Calculated properties

Task: estimate the r2SCAN meta-GGA result for ScTaCo2Sb2 (Pmn21).
Answer: elastic modulus c11 263 GPa, elastic modulus c12 102 GPa, elastic modulus c13 77.3 GPa, elastic modulus c22 254 GPa, elastic modulus c23 76.6 GPa and elastic modulus c33 287 GPa

Q: What does r2SCAN+U give for Magnéli phase Ti7O13?
A: The elastic modulus c11 is 305 GPa, the elastic modulus c12 is 132 GPa, the elastic modulus c13 is 147 GPa, the elastic modulus c22 is 346 GPa, the elastic modulus c23 is 120 GPa and the elastic modulus c33 is 329 GPa.

Q: What does r2SCAN meta-GGA give for LaCu4Al (Cmmm)?
A: The elastic modulus c11 is 149 GPa, the elastic modulus c12 is 69.6 GPa, the elastic modulus c13 is 81.3 GPa, the elastic modulus c22 is 164 GPa, the elastic modulus c23 is 79.7 GPa and the elastic modulus c33 is 161 GPa.

Q: What does r2SCAN meta-GGA give for Sr5(BO3)3Br (C2221)?
A: The elastic modulus c11 is 161 GPa, the elastic modulus c12 is 45.4 GPa, the elastic modulus c13 is 59.0 GPa, the elastic modulus c22 is 104 GPa, the elastic modulus c23 is 54.2 GPa and the elastic modulus c33 is 119 GPa.

Q: What does r2SCAN meta-GGA give for MgVCoRu (F-43m)?
A: The elastic modulus c11 is 299 GPa, the elastic modulus c12 is 97.9 GPa and the elastic modulus c44 is 91.9 GPa.

Q: What does r2SCAN meta-GGA give for Mn2AsTe (P-6m2)?
A: The elastic modulus c11 is 94.2 GPa, the elastic modulus c12 is 51.4 GPa, the elastic modulus c13 is 48.5 GPa, the elastic modulus c33 is 95.0 GPa and the elastic modulus c44 is 21.9 GPa.

Task: estimate the r2SCAN+rVV10 result for Cs6SrBr8 (R-3).
Answer: elastic modulus c15 -0.6 GPa

Q: What does r2SCAN meta-GGA give for Pd4AgAu3 (P2/m)?
A: The elastic modulus c46 is -2.5 GPa.

Task: estimate the r2SCAN+rVV10 result for Sc3SbTe2 (C2/c).
Answer: elastic modulus c44 55.8 GPa, elastic modulus c55 55.1 GPa, elastic modulus c66 40.3 GPa, elastic modulus c15 -20.5 GPa, elastic modulus c25 22.1 GPa and elastic modulus c35 1.0 GPa

Q: What does r2SCAN meta-GGA give for BiSb3O9 (P21/m)?
A: The elastic modulus c44 is 59.1 GPa, the elastic modulus c55 is 111 GPa, the elastic modulus c66 is 76.6 GPa, the elastic modulus c15 is 7.6 GPa, the elastic modulus c25 is 16.7 GPa and the elastic modulus c35 is 10.8 GPa.

Task: estimate the r2SCAN+rVV10 result for C28H24CoN18 (P-1).
Answer: elastic modulus c11 17.7 GPa, elastic modulus c12 16.4 GPa, elastic modulus c13 11.2 GPa, elastic modulus c22 38.9 GPa, elastic modulus c23 14.1 GPa and elastic modulus c33 30.1 GPa

Task: estimate the r2SCAN+rVV10 result for SbTe5 (P2/m).
Answer: elastic modulus c46 2.2 GPa

Q: What does r2SCAN meta-GGA give for YCu2ScO4 (P-3m1)?
A: The elastic modulus c11 is 197 GPa, the elastic modulus c12 is 72.9 GPa, the elastic modulus c13 is 100 GPa, the elastic modulus c33 is 333 GPa, the elastic modulus c44 is 16.5 GPa and the elastic modulus c14 is -1.4 GPa.

Task: estimate the r2SCAN meta-GGA result for MoRu5 (Cm).
Answer: elastic modulus c11 606 GPa, elastic modulus c12 195 GPa, elastic modulus c13 200 GPa, elastic modulus c22 558 GPa, elastic modulus c23 204 GPa and elastic modulus c33 568 GPa

Task: estimate the r2SCAN meta-GGA result for LaIr3 (R-3m).
Answer: elastic modulus c11 282 GPa, elastic modulus c12 171 GPa, elastic modulus c13 131 GPa, elastic modulus c33 349 GPa, elastic modulus c44 39.9 GPa and elastic modulus c14 31.4 GPa

Q: What does r2SCAN meta-GGA give for Y3Mg3Pd2Pt (P-62m)?
A: The elastic modulus c11 is 108 GPa, the elastic modulus c12 is 64.1 GPa, the elastic modulus c13 is 68.4 GPa, the elastic modulus c33 is 104 GPa and the elastic modulus c44 is 26.4 GPa.

Q: What does r2SCAN meta-GGA give for GaAl5 (Cmmm)?
A: The elastic modulus c11 is 127 GPa, the elastic modulus c12 is 68.7 GPa, the elastic modulus c13 is 66.7 GPa, the elastic modulus c22 is 124 GPa, the elastic modulus c23 is 72.6 GPa and the elastic modulus c33 is 116 GPa.

Q: What does r2SCAN meta-GGA give for CoAsP (P21)?
A: The elastic modulus c44 is 113 GPa, the elastic modulus c55 is 93.1 GPa, the elastic modulus c66 is 140 GPa, the elastic modulus c15 is 21.8 GPa, the elastic modulus c25 is -8.9 GPa and the elastic modulus c35 is -52.0 GPa.

Q: What does r2SCAN+rVV10 give for Cu(OH)Cl (P21/c)?
A: The elastic modulus c46 is -11.3 GPa.

Q: What does r2SCAN meta-GGA give for Ag3CuSe2 (I4132)?
A: The elastic modulus c11 is 67.4 GPa, the elastic modulus c12 is 40.2 GPa and the elastic modulus c44 is 12.9 GPa.

Task: estimate the r2SCAN+rVV10 result for PtRhTe4 (P2/m).
Answer: elastic modulus c11 62.8 GPa, elastic modulus c12 32.4 GPa, elastic modulus c13 31.9 GPa, elastic modulus c22 147 GPa, elastic modulus c23 56.4 GPa and elastic modulus c33 144 GPa

Q: What does r2SCAN meta-GGA give for SrRu(BO3)2 (R-3)?
A: The elastic modulus c11 is 251 GPa, the elastic modulus c12 is 97.3 GPa, the elastic modulus c13 is 89.2 GPa, the elastic modulus c33 is 125 GPa, the elastic modulus c44 is 40.2 GPa and the elastic modulus c14 is 23.8 GPa.

Task: estimate the r2SCAN meta-GGA result for BaTi6O13 (P-1).
Answer: elastic modulus c24 -10.1 GPa, elastic modulus c25 -3.1 GPa, elastic modulus c26 -7.5 GPa, elastic modulus c34 4.6 GPa, elastic modulus c35 -6.6 GPa and elastic modulus c36 1.6 GPa

Task: estimate the r2SCAN meta-GGA result for Sc5ON4 (Immm).
Answer: elastic modulus c11 429 GPa, elastic modulus c12 104 GPa, elastic modulus c13 93.3 GPa, elastic modulus c22 425 GPa, elastic modulus c23 105 GPa and elastic modulus c33 419 GPa

Q: What does r2SCAN meta-GGA give for RbHIF7 (P-1)?
A: The elastic modulus c24 is 0.4 GPa, the elastic modulus c25 is 1.4 GPa, the elastic modulus c26 is 0.2 GPa, the elastic modulus c34 is 0.7 GPa, the elastic modulus c35 is 0.9 GPa and the elastic modulus c36 is -0.5 GPa.

Task: estimate the r2SCAN meta-GGA result for BaAg4Ge2 (Cmmm).
Answer: elastic modulus c11 114 GPa, elastic modulus c12 59.4 GPa, elastic modulus c13 27.6 GPa, elastic modulus c22 96.3 GPa, elastic modulus c23 56.7 GPa and elastic modulus c33 113 GPa

Task: estimate the r2SCAN+rVV10 result for AuAlTe2 (P42/m).
Answer: elastic modulus c11 20.5 GPa, elastic modulus c12 14.4 GPa, elastic modulus c13 6.2 GPa, elastic modulus c33 38.8 GPa, elastic modulus c44 4.3 GPa and elastic modulus c66 14.6 GPa

Q: What does r2SCAN+U give for K2NiPd2O6 (C2/m)?
A: The elastic modulus c46 is 13.7 GPa.

Task: estimate the r2SCAN+rVV10 result for C13H20O2 (Cc).
Answer: elastic modulus c44 7.4 GPa, elastic modulus c55 10.5 GPa, elastic modulus c66 7.0 GPa, elastic modulus c15 3.6 GPa, elastic modulus c25 2.6 GPa and elastic modulus c35 3.0 GPa

Q: What does r2SCAN meta-GGA give for VFePt2 (Pmmn)?
A: The elastic modulus c44 is 94.6 GPa, the elastic modulus c55 is 71.3 GPa and the elastic modulus c66 is 87.8 GPa.

Task: estimate the r2SCAN meta-GGA result for Pd6Sn2P (P-62m).
Answer: elastic modulus c11 224 GPa, elastic modulus c12 130 GPa, elastic modulus c13 139 GPa, elastic modulus c33 167 GPa and elastic modulus c44 65.6 GPa

Task: estimate the r2SCAN+U result for NiAlW2O8 (P1).
Answer: elastic modulus c45 -9.2 GPa, elastic modulus c46 -1.9 GPa and elastic modulus c56 -4.6 GPa